Computed values

Task: estimate the r2SCAN+D3(BJ) result for monoclinic CaNa$_2$Cl$_4$ in C2/m, no. 12.
Answer: conduction-band effective mass 0.98 m0

Task: estimate the WC result for cubic PdLaSb in F$\bar{4}$3m, no. 216.
Answer: conduction-band effective mass 0.43 m0